According to HSE06, Tl5SrTiVS8 [P21] has a computed least direct gap of 2.23 eV and a computed band gap with spin-orbit coupling of 2.17 eV. According to HSE06, Sr2TiF7 [P21/c] has a computed least direct gap of 3.27 eV. According to GW (G₀W₀@r2SCAN), CaZn2P2 [P-3m1] has a computed least direct gap of 2.04 eV, a quasiparticle weight at valence top of 0.77, a quasiparticle weight at conduction bottom of 0.79, a computed band gap with spin-orbit coupling of 1.76 eV and a computed least direct gap with spin-orbit coupling of 2.03 eV. According to HSE06, Al2SiTe [I-42d] has a computed least direct gap of 1.59 eV and a computed band gap with spin-orbit coupling of 1.46 eV.